compound & symmetry & theory & remark & result \\
\hline
cesium hypophosphite (CsH₂PO₂) & Pnma & DFT-r2SCAN & - & elastic constant (C44) 3.5 GPa; elastic constant (C55) 2.6 GPa; elastic constant (C66) 1.5 GPa \\
C₆H₁₂CaMnO₁₂ & C2/c & r2SCAN+U+rVV10 & - & elastic constant (C11) 36.7 GPa; elastic constant (C12) 31.8 GPa; elastic constant (C13) 13.8 GPa; elastic constant (C22) 83.1 GPa; elastic constant (C23) 19.5 GPa; elastic constant (C33) 72.5 GPa \\
SrV₄O₁₀ & P1̄ & r2SCAN+U & - & elastic constant (C11) 195 GPa; elastic constant (C12) 99.1 GPa; elastic constant (C13) 60.8 GPa; elastic constant (C22) 255 GPa; elastic constant (C23) 68.4 GPa; elastic constant (C33) 105 GPa \\
PtSi₃As₂ & P1 & DFT-r2SCAN & - & elastic constant (C24) -27.0 GPa; elastic constant (C25) -22.5 GPa; elastic constant (C26) 10.4 GPa; elastic constant (C34) 14.9 GPa; elastic constant (C35) 13.2 GPa; elastic constant (C36) -6.6 GPa \\
La3IrSi2 & Pnma & DFT-r2SCAN & - & elastic constant (C44) 37.1 GPa; elastic constant (C55) 30.4 GPa; elastic constant (C66) 31.4 GPa \\
Mg₂Ti₄O₉ & P3̄c1 & r2SCAN+U & - & elastic constant (C11) 339 GPa; elastic constant (C12) 149 GPa; elastic constant (C13) 121 GPa; elastic constant (C33) 283 GPa; elastic constant (C44) 86.0 GPa; elastic constant (C14) 13.9 GPa \\
CsCoO₂ & Cmce & r2SCAN+U & elastically unstable & elastic constant (C11) 107 GPa; elastic constant (C12) 20.9 GPa; elastic constant (C13) 27.8 GPa; elastic constant (C22) 48.6 GPa; elastic constant (C23) 24.9 GPa; elastic constant (C33) 66.2 GPa \\
Zr₃Ti₂In₃ & P6₃/mcm & DFT-r2SCAN & - & elastic constant (C11) 195 GPa; elastic constant (C12) 91.7 GPa; elastic constant (C13) 44.2 GPa; elastic constant (C33) 195 GPa; elastic constant (C44) 51.0 GPa \\
C10H10N4OS & P-1 & r2SCAN+rVV10 & - & elastic constant (C11) 35.0 GPa; elastic constant (C12) 25.2 GPa; elastic constant (C13) 10.1 GPa; elastic constant (C22) 29.4 GPa; elastic constant (C23) 10.4 GPa; elastic constant (C33) 22.8 GPa \\
Nd₄B₄O₁₁F₂ & C2/c & DFT-r2SCAN & - & elastic constant (C44) 73.2 GPa; elastic constant (C55) 65.2 GPa; elastic constant (C66) 71.2 GPa; elastic constant (C15) -15.2 GPa; elastic constant (C25) -5.8 GPa; elastic constant (C35) -3.6 GPa \\
C₂₄H₃₂CdN₄O₁₄S₂ & P1̄ & r2SCAN+rVV10 & - & elastic constant (C44) 13.3 GPa; elastic constant (C55) 7.5 GPa; elastic constant (C66) 15.9 GPa; elastic constant (C14) -5.4 GPa; elastic constant (C15) 6.2 GPa; elastic constant (C16) -6.2 GPa \\
Sr₂Mg₂Bi₃ & C2/m & r2SCAN+rVV10 & - & elastic constant (C11) 66.5 GPa; elastic constant (C12) 17.4 GPa; elastic constant (C13) 18.7 GPa; elastic constant (C22) 72.6 GPa; elastic constant (C23) 25.9 GPa; elastic constant (C33) 61.1 GPa \\
YFe2In & Pmma & DFT-r2SCAN & - & elastic constant (C11) 163 GPa; elastic constant (C12) 70.9 GPa; elastic constant (C13) 29.0 GPa; elastic constant (C22) 149 GPa; elastic constant (C23) 52.1 GPa; elastic constant (C33) 149 GPa \\
Ba₂Sr₂Sb₃ & C2/m & r2SCAN+rVV10 & - & elastic constant (C46) 1.0 GPa \\
SmNiC₂ & Amm2 & DFT-r2SCAN & - & elastic constant (C11) 215 GPa; elastic constant (C12) 77.2 GPa; elastic constant (C13) 86.6 GPa; elastic constant (C22) 366 GPa; elastic constant (C23) 142 GPa; elastic constant (C33) 311 GPa \\
Ba₃La₂YTe₆ & C2/m & r2SCAN+rVV10 & - & elastic constant (C46) 18.9 GPa \\
LiCuO2 & C2/m & DFT-r2SCAN & - & elastic constant (C11) 115 GPa; elastic constant (C12) 35.0 GPa; elastic constant (C13) 34.0 GPa; elastic constant (C22) 387 GPa; elastic constant (C23) 66.7 GPa; elastic constant (C33) 193 GPa \\
LaScMg2Ag4 & R-3m & DFT-r2SCAN & - & elastic constant (C11) 103 GPa; elastic constant (C12) 54.8 GPa; elastic constant (C13) 51.2 GPa; elastic constant (C33) 71.1 GPa; elastic constant (C44) 18.7 GPa; elastic constant (C14) -5.1 GPa \\
Ca₅As₈ & C2/m & r2SCAN+rVV10 & - & elastic constant (C44) 39.3 GPa; elastic constant (C55) 41.1 GPa; elastic constant (C66) 34.5 GPa; elastic constant (C15) -9.6 GPa; elastic constant (C25) 12.1 GPa; elastic constant (C35) 0.5 GPa \\
AgZnAl₆ & Amm2 & DFT-r2SCAN & - & elastic constant (C44) 28.1 GPa; elastic constant (C55) 26.4 GPa; elastic constant (C66) 25.1 GPa \\
1T-MoS2 & P-3m1 & r2SCAN+rVV10 & - & elastic constant (C11) 191 GPa; elastic constant (C12) 7.9 GPa; elastic constant (C13) 28.0 GPa; elastic constant (C33) 45.0 GPa; elastic constant (C44) 18.1 GPa; elastic constant (C14) -8.7 GPa \\
La₉ScMg₂ & P4/mmm & DFT-r2SCAN & - & elastic constant (C11) 46.7 GPa; elastic constant (C12) 18.7 GPa; elastic constant (C13) 18.0 GPa; elastic constant (C33) 47.9 GPa; elastic constant (C44) 22.6 GPa; elastic constant (C66) 23.6 GPa \\
Mn₃C₂ & Pnma & DFT-r2SCAN & - & elastic constant (C11) 311 GPa; elastic constant (C12) 121 GPa; elastic constant (C13) 106 GPa; elastic constant (C22) 387 GPa; elastic constant (C23) 68.6 GPa; elastic constant (C33) 319 GPa \\
MgHfNiIr & F4̄3m & DFT-r2SCAN & - & elastic constant (C11) 196 GPa; elastic constant (C12) 153 GPa; elastic constant (C44) 84.4 GPa \\